Compound & Space group & Case & Method & Conduction band minimum below the vacuum level [eV] \\
\hline
Ca2PtO4 & Pbam & (010) surface, ending in Ca over O, from the bulk band edges & DFT-HSE06 & 2.06 \\
MnRh2O4 & Fd-3m & (100) surface, ending in half a plane of Mn over 2 O, from the bulk band edges & r²SCAN+U & 3.23 \\
Y$_2$CBr$_2$ & R$\bar{3}$m & 2D form, 2 layers & HSE06+D3 & 4.57 \\
Cs$_3$SbO$_3$ (100) surface & P2$_1$3 & outermost layer 2 Cs, subsurface O, from the bulk band edges & r²SCAN+rVV10 & -0.28 \\